Calculations on Ir3 Sb4 U3 (space group I-43d, #220) with DFT (r2SCAN) yield a net spin magnetisation including spin-orbit coupling of 1.44 μB per formula unit.